First-principles data

Compound & Symmetry & Method & Result \\
\hline
RbCr2Cl6 & I-4, No. 82 & r2SCAN+U & unit cell volume (Z = 2) 446.9 Å³; volume per atom 24.83 Å³ \\
BaSrCl4 & P4/mmm & HSE & volume of the unit cell 185.1 Å³; number of formula units Z 1 \\
ZnHgSe2 & Cm & r²SCAN & unit-cell volume (16 atoms) 414.8 Å³ \\
K2H6PbO6 & R-3, No. 148 & r²SCAN & conventional cell volume (hexagonal axes, 45 atoms) 490.4 Å³ \\
Y3B & P-31m & r²SCAN & unit-cell volume 1667 Å³; number of formula units Z 16; volume per atom 26.04 Å³ \\
Ag4SnBr6 & Cm & r2SCAN+rVV10 & cell volume (22 atoms) 579.7 Å³ \\
SbCl5 & P63/mmc, No. 194 & r2SCAN+D4 & volume of the conventional unit cell 376.8 Å³; number of atoms in the cell 12 \\
Ti2Ag & I4/mmm, No. 139 & r2SCAN+SOC & unit cell volume 102.4 Å³; number of atoms in the cell 6 \\
Fe2CoIr6 & P-31m & HSE & unit cell volume 122.3 Å³; number of atoms in the cell 9 \\
HgSe & Pnma, No. 62 & r2SCAN+D4 & cell volume 224.2 Å³; number of atoms in the cell 8 \\
InNpCl5 & C2/c, No. 15 & r2SCAN+rVV10 & unit-cell volume (Z = 4) 836.1 Å³; volume per atom 29.86 Å³ \\
Ni9Pt2Co & P4/mmm, No. 123 & EAM (force field) & unit cell volume 135.2 Å³; number of atoms in the cell 12 \\